We ran r2SCAN+U on Ni2TiO4 in Fd-3m and found that its fully quasiharmonic direction-averaged coefficient of linear thermal expansion at room temperature (r²SCAN+U) is 6.5 ppm/K, its degree of cancellation of the positive thermal expansivity contribution by negative-γ phonon modes at room temperature (Hubbard-corrected r2SCAN) is 0.00 % and its phonon thermal conductivity over coefficient of linear thermal expansion (κph/α) at room temperature from r2SCAN+U is 3.83 MW/m.